rhombohedral Y$_{2}$Cu$_{3}$Zn (R-3m) by MACE-MPA-0 (machine-learned potential) -> unit cell volume (hexagonal axes, 18 atoms) 317.5 Å³
tetragonal BaPtSn$_{2}$Si (I4mm) by HSE12s -> unit cell volume 241.0 Å³, number of atoms in the cell 10
Cu3PS4 (Pmn21) by r²SCAN -> cell volume V (Z = 2) 274.2 Å³
fluorite-type SnO$_{2}$ by PBEsol -> cell volume V 131.8 Å³, number of atoms in the cell 12, volume per atom 10.99 Å³
Ca7LaN3 (P3m1) by r²SCAN+rVV10 -> cell volume V (Z = 1) 292.7 Å³
orthorhombic V$_{5}$Zn (Cmmm) by vdW-DF -> volume of the conventional unit cell (Z = 2) 168.9 Å³, volume per atom 14.07 Å³
monoclinic LiAuBi$_{2}$Se$_{4}$ (P2/m) by PET-OMat-S (machine-learned potential) -> unit cell volume 202.2 Å³, number of atoms in the cell 8
orthorhombic RbKS (Pnma) by r²SCAN+rVV10 -> unit cell volume 379.7 Å³, number of atoms in the cell 12
monoclinic Hg$_{3}$Bi$_{2}$S$_{2}$Cl$_{8}$ (C2/m) by PET-OMAD-S+D3(BJ) (machine-learned potential) -> volume of the unit cell 753.7 Å³, number of atoms in the cell 30, volume per atom 25.12 Å³
rhombohedral CoPt (R3m) by PET-OMat-S (machine-learned potential) -> unit cell volume (hexagonal axes) 326.0 Å³, number of formula units Z 12
monoclinic Bi$_{2}$HfWO$_{8}$ (C2) by r²SCAN -> volume of the conventional unit cell 462.0 Å³, number of atoms in the cell 24
In2Po2Se (Cc) by r²SCAN+rVV10 -> conventional cell volume (20 atoms) 708.0 Å³, volume per atom 35.40 Å³